First-principles data

Within r²SCAN+rVV10, Tl3POS3 (R3m) is found to have a unit cell volume (hexagonal axes) of 566.6 Å³ and a number of atoms in the cell of 24.